Computed values

Crystal  Symmetry  System  Functional  Remark  Result  observed
La6SbSe3S2  C2/m  -  r2SCAN+rVV10  metallic, and in good metals electrons carry most of the heat  ratio of bulk modulus to shear modulus 1.93; longitudinal elastic wave velocity (v_l) 4.52 km/s; shear sound velocity 2.50 km/s; average elastic wave velocity v_m 2.79 km/s; Θ_D 272 K; minimum lattice contribution to the thermal conductivity 0.57 W/m-K  -
Y2Sn3Si2  C2/m  -  GGA-PBEsol  -  lowest optical phonon frequency at Γ (imaginary shown as negative) 55.74 cm-1  -
MgSO4  No. 31  at the lattice parameters of CdSO4  HSE06+BSE  -  binding energy E_b of the lowest-energy direct exciton 1.365 eV; BSE refractive index at 589 nm 1.639  unstrained MgSO4 (orthorhombic, Cmcm): refractive index 1.56 (at 589 nm, single value)
rock-salt CdO  -  -  optB86b-vdW  -  sound velocity, longitudinal 5.02 km/s; transverse sound velocity 2.45 km/s; Θ_D 347 K  Debye temperature 255 K (NaCl structure, diffraction, neutral-atom scattering factors, X-ray Debye-Waller factors)
CsNdS2  No. 194  -  r2SCAN+rVV10  -  absolute value of eQV_zz/h at the sulfur nucleus 0.027 MHz; highest nuclear quadrupole resonance frequency of sulfur 0.014 MHz  -
TlSc5S6  No. 164  -  r²SCAN  -  magnetic moment 0.00 μ_B/atom  -
C9H6BrClS  No. 14  -  r2SCAN+rVV10  -  occupied Br 4p band centre relative to the VBM -2.07 eV; number of electrons in occupied 3p states per Cl atom 5.1; occupied Cl 3p band centre relative to the VBM -3.39 eV  -
Ta2WTi  No. 225  at the lattice parameters of Ta2WCu  PET-OMat-S (machine-learned potential)  without LO-TO splitting  ω_max(Γ) 240 cm-1  -
Cs2NiPu3O12  No. 2  -  r2SCAN+U  -  m(Ni) 1.64 μ_B  -
BiCuF5  C2/c  -  r2SCAN+U  -  E above hull 55 meV per atom; D_calc 5.65 g/cm³; formation energy per atom including spin-orbit coupling -2.165 eV atom⁻¹  -
Fe3PdPt6  P21/m  -  r²SCAN  -  Pd spin moment magnitude (with SOC) 0.14 μ_B; Pt spin moment magnitude (with SOC) 0.35 μ_B; total spin magnetic moment with spin-orbit coupling 11.91 μB per formula unit  -
SrAg3F6  No. 65  -  HSE  the magnetic order is undecided  maximum on-site magnetic moment 0.57 μ_B; spontaneous magnetization 0.00 T; energy by which FM order is favored over the best competing order 0.0 meV per magnetic atom  -
(20-21) ScRh6P4 surface  No. 174  top layer P, then RhP2  r²SCAN  -  E_vac − E_F 4.68 eV  -
Hf6MnSn2  No. 189  -  r2SCAN + SOC  -  magnetocrystalline anisotropy constant 0.48 MJ/m³; magnetocrystalline energy 0.57 meV per magnetic atom; spin magnetization μ₀M 0.17 T  -
Ta2Nb3Mo2  No. 166  -  r²SCAN  -  intraband plasma frequency Ω_p 6.5 eV; RMS Fermi speed 0.54 ×10⁶ m/s; N(E_F) for both spins 0.96 per eV per atom; Eliashberg coupling constant λ 0.66; transport e-ph coupling strength (λ_tr) 0.60; phonon energy ħω where cumulative λ_tr(ω) reaches λ_tr/2 19 meV  -
TeO3  No. 182  -  r²SCAN  -  powder SHG coefficient 0.00 pm/V; largest nonlinear optical coefficient d with fundamental and second harmonic polarised in the same direction 0.00 pm/V  -
CaO2  No. 15  -4.5% (001) biaxial strain, out-of-plane dimension fixed  G0W0+BSE  -  binding energy E_b of the lowest-energy direct exciton 1.699 eV; energy of the lowest optically active exciton 4.636 eV; BSE refractive index at 589 nm 1.857  unstrained CaO2 (tetragonal, I4/mmm): refractive index 1.895 (at 589 nm)
In2GaF5  No. 15  interstitial H, at the chemical potential limit most favorable to the defect  r2SCAN+rVV10 with HSE06 band edges  -  defect formation energy with E_F halfway between the VBM and CBM 1.47 eV  -
Cs2AgBr2F2  No. 64  -  r2SCAN+rVV10  -  average volume per atom 28.2 Å3/atom  -
GeAsTe3  No. 162  electrons  r2SCAN + SOC  The undoped crystal's own electrons and holes change the coefficient by 10 μV/K or more up to 10¹⁸ per cm³ at 600 K and up to 10¹⁹ at 900 K, and the second set's often at heavier doping and lower temperature too. Those values hang on the gap, and on giving electrons and holes the same relaxation time. r2SCAN usually makes a gap too narrow. HSE06 gives these bands a gap of 0.53 eV  maximum power factor divided by relaxation time at 300 K with a Seebeck coefficient magnitude of at least 100 μV/K 4.4 ×10¹⁰ W/(m K² s); maximum power factor divided by relaxation time at 600 K with a Seebeck coefficient magnitude of at least 100 μV/K 25 ×10¹⁰ W/(m K² s)  -
VOF2  No. 5  -  r2SCAN+U  -  formation energy from the elements -2.86 eV atom⁻¹  -
CdNp4O12  No. 12  -  r2SCAN+U  -  E above hull 88 meV per atom; D_calc 7.62 g/cm³  -
Zr5TiIr6  No. 12  -  r²SCAN  -  B_0 204 GPa  -
(0001) Ta4CoC2 surface  No. 194  -  r²SCAN  -  surface energy γ 2.36 J/m²  -
Ba0.25Ca0.75MoO4  I41/a  random alloy  HSE  -  computed E_gap with SO coupling 5.04 eV; computed band gap bowing parameter 0.12 eV  -
C3H7NO5  No. 14  -  r2SCAN+rVV10  -  minimum H–O interatomic distance 0.98 Å; minimum H–N interatomic distance 1.03 Å; minimum C–H interatomic distance 1.10 Å; minimum C–O interatomic distance 1.22 Å  -
La2NiRhSn4  Amm2  -  r²SCAN  -  electric field gradient (EFG) V_zz at nickel nuclei -1.42 ×10²¹ V/m²; Ni-site field-gradient asymmetry parameter 0.07; absolute value of eQV_zz/h at the nickel nucleus 5.56 MHz; highest nuclear quadrupole resonance frequency of nickel 2.78 MHz; electric field gradient (EFG) V_zz at rhodium nuclei -0.94 ×10²¹ V/m²; Rh-site field-gradient asymmetry parameter 0.06  -
Mg4NiPd2  R-3m  -  r²SCAN  -  electric field gradient (EFG) V_zz at palladium nuclei 1.51 ×10²¹ V/m²; Pd-site field-gradient asymmetry parameter 0.00; absolute value of eQV_zz/h at the palladium nucleus 24.1 MHz; highest nuclear quadrupole resonance frequency of palladium 7.23 MHz  -
Co2Ir3  C2/m  (101) surface  r²SCAN  -  E_vac − E_F 4.41 eV  -
Zn2(AsO4)(OH)  No. 2  -  r²SCAN  -  hole mass m_h at 16 degrees from [1−11] 1.8 mₑ; hole mass m_h at 10 degrees from [011] 4.1 mₑ; hole effective mass at 17° from the normal to the bc plane 14 mₑ  -
C2H8N6O2  No. 33  -  r2SCAN+rVV10 shifted to the HSE06 gap  -  n_∞ 1.62; optical permittivity ε_opt 2.64; 589 nm refractive index 1.64; long-wavelength birefringence 0.110; birefringence (λ = 589 nm) 0.113; Abbe's number 55  -
TaMo2O8  Cm  -  r2SCAN+U  -  F_vib(50 K) 71 meV per atom; F_vib(100 K) 69 meV per atom; F_vib(200 K) 58 meV per atom; F_vib(298 K) 39 meV per atom; F_vib(600 K) -53 meV per atom; F_vib(1000 K) -229 meV per atom  -